DFT results

| Crystal | Space group | Functional | Result |
|---|---|---|---|
| MoNi9Si2 | P4/mmm | r2SCAN | average Bader volume of Mo 12.6 Å3; average Bader volume of Ni 10.6 Å3; average Bader volume of Si 11.1 Å3 |
| Li2Mn3CrO8 | C2/m | r²SCAN+U | average Bader volume of Li 3.1 Å3; average Bader volume of Mn 7.1 Å3; average Bader volume of Cr 7.7 Å3; average Bader volume of O 13.0 Å3 |
| CaSi3 | I4/mmm | r2SCAN | average Bader volume of Ca 13.5 Å3; average Bader volume of Si 20.2 Å3 |
| Sr2Ni2Ge | R-3m | r²SCAN+rVV10 | average Bader volume of Sr 35.8 Å3; average Bader volume of Ni 19.0 Å3; average Bader volume of Ge 21.2 Å3 |